- Ti2RuRh9 (P4/mmm, tetragonal): DFT-r2SCAN volume-normalized absorption cross section of a small nanosphere in water (400–700 nm) 6.8 μm²/μm³, volume-normalized absorption cross section of a small nanosphere in water (700–1350 nm) 2.3 μm²/μm³
- NbMoSeTe3 (P3m1, trigonal), +3% biaxial strain in the (0001) plane: DFT-HSE06 average DOS within approximately ±0.2 eV of the Fermi level 0.160 states/eV per atom, DOS spin polarization near E_F -71.13 %, maximum local spin moment 0.706 Bohr magnetons
- NaNpH2Cl8 (P-1, triclinic): r2SCAN+rVV10 shifted to the HSE06 gap computed onset energy in excess of the band gap E_g 0.88 eV, threshold energy for direct absorption of 10 per micrometer 3.61 eV, α at 589 nm (direct transitions only) 0.00 per μm, ideal solar cell efficiency η (thickness L = 0.5 μm, direct absorption) 3.3 %
- AgAu2O4 (I41/a), at 600 K: DFT-r2SCAN lattice thermal conductivity κ_L 7.1 W/(m·K), isotopically pure lattice thermal conductivity 7.1 W/(m·K), phonon thermal conductivity for a grain size of 100 nm 4.9 W/(m·K), phonon thermal diffusivity 2.4 mm²/s, heat capacity at constant volume (C_v) 2.99 MJ/(m³ K), heat-capacity-weighted anharmonic linewidth-to-frequency ratio in percent 1.9
- Zn2AlO2N (Cmc2_1, orthorhombic), aluminum-site magnesium, in equilibrium with the phases into which the crystal would decompose: r2SCAN with HSE06 band edges (remark: further charges may be stable) formation energy in the 0 charge state with the Fermi level at the valence band maximum 2.47 eV, formation energy in the -1 charge state with the Fermi level at the valence band maximum 3.91 eV
- hexagonal gallium(III) sulfide: DFT-r2SCAN (remark: signs depend on the cell's orientation) piezoelectric matrix element d14 (strain-charge form) 1.7 pC/N, piezoelectric matrix element d15 (strain-charge form) 3.4 pC/N, piezoelectric matrix element d31 (strain-charge form) -2.0 pC/N, piezoelectric matrix element d33 (strain-charge form) 1.3 pC/N
- ScAu2Ge (Cmcm, orthorhombic): DFT-r2SCAN reflectance at 450 nm 56 %, reflectance at 550 nm 54 %, reflectance at 633 nm 57 %, reflectance at 650 nm 57 %
- BaMn2Sb2 (I4/mmm): DFT-PBE cell volume per atom 27.1 Å3/atom
- Sr3Ta2O2N4 (I4/mmm, tetragonal): DFT-r2SCAN real relative permittivity (n² − k²) at 633 nm 7.1, imaginary part of the dielectric function at 633 nm 2.6
- ZrInSeS (R3m, rhombohedral), zirconium-site hafnium, 1 in 7: DFT-PBEsol lattice parameter a 3.593 Å, cell length c 24.58 Å, doped-site bond distance d_avg, averaged over the 6 nearest neighbours 2.596 Å, per-atom volume change ΔV/V_0 1.298 %
- Ta4W3Rh (Pmmm): DFT-r2SCAN bulk modulus K 258 GPa
- MnSnSe4 (P2/m, monoclinic), at 300 K: r2SCAN+rVV10 κ-weighted median phonon group velocity for transport along the most conductive direction 2.0 km/s, median lifetime of phonons carrying heat along the best-conducting direction 20 ps